We ran r2SCAN on B2Mg2Rh5Ti (space group P4/mbm, #127) and found that its volume of the conventional unit cell is 258.8 Å³ and its number of formula units Z is 2.

We ran LDA on AgF2H (space group R-3m) and found that its volume of the conventional unit cell (hexagonal axes, 12 atoms) is 155.8 Å³.

We ran r2SCAN on AuHfNTi (space group Cmcm, #63) and found that its volume of the conventional unit cell is 229.2 Å³ and its number of atoms in the cell is 16.

When AlGeLi (space group F-43m, #216) is calculated with LDA, the volume of the conventional unit cell is 204.9 Å³ and the number of atoms in the cell is 12.

When ZrSiO4 (space group Cmmm) is calculated with PBE, the volume of the conventional unit cell is 126.6 Å³ and the number of formula units Z is 2.

We ran r2SCAN on PtP2 (space group Pnnm) and found that its volume of the conventional unit cell (6 atoms) is 96.36 Å³ and its volume per atom is 16.06 Å³.

We ran PBEsol on MoGe (space group P213) and found that its volume of the conventional unit cell (8 atoms) is 120.7 Å³.

We ran PBEsol on Sr3GeO5 (space group P-43m) and found that its volume of the conventional unit cell is 147.5 Å³, its number of atoms in the cell is 9 and its volume per atom is 16.39 Å³.

We ran r2SCAN on MgN4Nb2 (space group Ima2, #46) and found that its volume of the conventional unit cell is 346.6 Å³ and its number of atoms in the cell is 28.

We ran r2SCAN on melilite-type Be2Ho2O7Si and found that its volume of the conventional unit cell is 248.4 Å³ and its number of atoms in the cell is 24.

We ran r²SCAN+rVV10 on CsGaSi9Te2Ti4Zr2 (space group P-4m2, #115) and found that its volume of the conventional unit cell is 342.4 Å³ and its number of atoms in the cell is 19.

We ran PBEsol on chalcopyrite copper indium selenide and found that its volume of the conventional unit cell (16 atoms) is 385.8 Å³.

We ran r2SCAN on Ba6Ca7H26 (space group C2/m, #12) and found that its volume of the conventional unit cell is 1248 Å³, its number of formula units Z is 2 and its volume per atom is 16.00 Å³.

When GaInO (space group P21/c, #14) is calculated with r2SCAN, the volume of the conventional unit cell is 1395 Å³ and the number of atoms in the cell is 72.

When Bi3Na3Zn2 (space group Cmcm, #63) is calculated with r²SCAN+rVV10, the volume of the conventional unit cell is 865.6 Å³ and the number of atoms in the cell is 32.

When ordered CdS0.25Se0.75 (space group Pmmm, #47) is calculated with MACE-MPA-0 (machine-learned potential), the volume of the conventional unit cell is 183.9 Å³ and the number of atoms in the cell is 8.

When S4TaTl3 (space group I-43m, #217) is calculated with optB86b-vdW, the volume of the conventional unit cell (Z = 2) is 451.5 Å³ and the volume per atom is 28.22 Å³.

We ran r²SCAN+SOC on LaZr3 (space group P4/mmm) and found that its volume of the conventional unit cell is 104.6 Å³ and its number of atoms in the cell is 4.

We ran r2SCAN on LaRhSi (space group P21/c, #14) and found that its volume of the conventional unit cell is 256.0 Å³, its number of formula units Z is 4 and its volume per atom is 21.33 Å³.

We ran r2SCAN on SiC (space group Pmc21) and found that its volume of the conventional unit cell is 832.8 Å³ and its number of formula units Z is 40.

When FeK2RuS6 (space group R3m, #160) is calculated with r2SCAN, the volume of the conventional unit cell (hexagonal axes, Z = 3) is 663.7 Å³.

When ordered PbSn0.5Si0.5As2 (space group I-4, #82) is calculated with HSE06, the volume of the conventional unit cell is 440.6 Å³ and the number of atoms in the cell is 16.

We ran r2SCAN on ZnSc8Ti9N18 (space group R3m) and found that its volume of the conventional unit cell (hexagonal axes, Z = 3) is 1116 Å³.

We ran SG4 on Ir7Ni (space group I4/mmm, #139) and found that its volume of the conventional unit cell is 218.9 Å³ and its number of atoms in the cell is 16.